First-principles data

Sr2MnAs2 [Ibam] | r2SCAN+rVV10 | unit-cell volume (20 atoms): 538.4 Å³
copper monosulfide [C2/m, No. 12] | TM (remark: doubtful: it relaxed to a cell whose proportions differ from the given one's by over 8%) | unit-cell volume: 112.0 Å³ | number of formula units Z: 4
SnMoO2S2 [P3m1, No. 156] | r2SCAN+rVV10 | unit-cell volume (Z = 1): 93.72 Å³
vacancy-ordered double perovskite cesium chloroplatinate [Fm-3m, No. 225] | LAK | unit-cell volume: 1078 Å³ | number of formula units Z: 4
potassium lithium zinc telluride (KLiZnTe2) [I-4m2, No. 119] | DFT (LDA) | unit-cell volume (10 atoms): 261.1 Å³
RbKSn8P6O24 [R3] | MACE-MPA-0 (machine-learned potential) | unit-cell volume (hexagonal axes, 120 atoms): 2250 Å³ | volume per atom: 18.75 Å³
hafnium telluride (HfTe) [P-6m2, No. 187] | PET-OMAD-S (machine-learned potential) | unit-cell volume: 45.49 Å³ | number of atoms in the cell: 2 | volume per atom: 22.74 Å³
nickel palladium selenide (Ni3Pd5Se8) [C2/m, No. 12] | SevenNet-l3i5 (machine-learned potential) | unit-cell volume (32 atoms): 568.3 Å³
O3-sodium nickelate [R-3m, No. 166] | MACE-MPA-0 (machine-learned potential) | unit-cell volume (hexagonal axes, Z = 3): 123.3 Å³
copper gallium silicide (CuGaSi2) [Cmmm, No. 65] | DFT-r2SCAN | unit-cell volume (Z = 40): 2758 Å³ | volume per atom: 17.24 Å³
Li2TlAsS4 [I-42m] | DFT-r2SCAN | unit-cell volume: 362.9 Å³ | number of atoms in the cell: 16
MAX-phase Mn2GaC | DFT-r2SCAN | unit-cell volume: 90.32 Å³ | number of formula units Z: 2 | volume per atom: 11.29 Å³
Cs4Te3Se3 [P1, No. 1] | PET-OMAD-S+D3(BJ) (machine-learned potential) | unit-cell volume: 350.2 Å³ | number of formula units Z: 1
tantalum vanadium iron phosphide (TaV3Fe4P4) [Pm, No. 6] | PET-OMat-S (machine-learned potential) | unit-cell volume (12 atoms): 141.5 Å³
La4N2S3 [Pnnm] | DFT-PBE | unit-cell volume (18 atoms): 433.1 Å³
rhombohedral K2LiAlF6 [R-3m, No. 166] | r2SCAN+rVV10 | unit-cell volume (hexagonal axes, 60 atoms): 726.6 Å³ | volume per atom: 12.11 Å³
Al4As3P [P-43m] | DFT (LDA) | unit-cell volume: 175.3 Å³ | number of formula units Z: 1
ordered In0.75Ga0.25N [Cm, No. 8] | GFN1-xTB (tight binding) | unit-cell volume: 258.0 Å³ | number of atoms in the cell: 16
V-Au compound VAu3 [P4/nmm, No. 129] | DFT-PBEsol | unit-cell volume: 128.8 Å³ | number of atoms in the cell: 8
Sn2SbSe4 [Fdd2] | SevenNet-0 (machine-learned potential) | unit-cell volume (56 atoms): 1668 Å³
iron(III) antimonate [I41md, No. 109] | r2SCAN+U | unit-cell volume (Z = 4): 266.2 Å³
Cs4MoO4(O2) [C2, No. 5] | DFT-r2SCAN | unit-cell volume: 588.1 Å³ | number of atoms in the cell: 22 | volume per atom: 26.73 Å³
sodium lithium beryllium oxide (NaLiBe3O4) [I41/a, No. 88] | DFT-r2SCAN | unit-cell volume (144 atoms): 1132 Å³
Hg8S7Se [P3m1] | MACE-MPA-0 (machine-learned potential) | unit-cell volume: 441.7 Å³ | number of formula units Z: 1
Ca3Al2S5Se [R3, No. 146] | DFT-PBEsol | unit-cell volume (hexagonal axes, 33 atoms): 810.6 Å³
tantalum vanadium titanium silicide (TaV2Ti2Si10) [I4/mmm, No. 139] | DFT-r2SCAN | unit-cell volume: 407.5 Å³ | number of atoms in the cell: 30
Yb-Ni-Ga compound YbNiGa4 [Cmcm, No. 63] | DFT-r2SCAN | unit-cell volume: 398.9 Å³ | number of formula units Z: 4
zirconium orthosilicate [F-43m, No. 216] | MACE-MPA-0 (machine-learned potential) | unit-cell volume: 579.2 Å³ | number of formula units Z: 4
sodium iridium sulfide (NaIrS2) [R3m, No. 160] | PET-OMat-S (machine-learned potential) | unit-cell volume (hexagonal axes): 221.4 Å³ | number of formula units Z: 3 | volume per atom: 18.45 Å³
Zn4GeSb3 [Pm-3m, No. 221] | PET-OMAD-S (machine-learned potential) | unit-cell volume (8 atoms): 167.1 Å³
TaPdPt2 [Pmmn] | r2SCAN+rVV10 | unit-cell volume (Z = 2): 122.2 Å³ | volume per atom: 15.28 Å³
Rh-Zn-Sn compound RhZnSn [F-43m, No. 216] | DFT-PBEsol | unit-cell volume: 221.4 Å³ | number of atoms in the cell: 12